Q: What does HSE06 hybrid DFT give for RbYNiS₃ (P2₁/m)?
A: The calculated bandgap is 1.79 eV.

Q: What does r²SCAN+rVV10 give for tantalum diselenide (TaSe₂) (C2/m)?
A: The effective electron mass at 6° to the a* axis is 0.25 m_e, the electron effective mass along [010] is 0.52 m_e and the electron m* at 6° relative to the c axis is 0.84 m_e.

Q: What does r2SCAN meta-GGA give for La₈CuIn₂ (C2/m)?
A: The E_f is -0.30 eV per atom.

Q: What does r2SCAN meta-GGA give for BaCrS₂ (P4/nmm)?
A: The mean phonon frequency is 172 cm⁻¹, the Debye temperature ΘD based on the mean phonon frequency ⟨ω⟩ is 329 K, the max. phononic bandgap width is 0 cm⁻¹, the zero-point vibrational energy is 31.9 meV per atom and the mass-specific isochoric heat capacity at 298 K is 0.367 kJ/(kg K).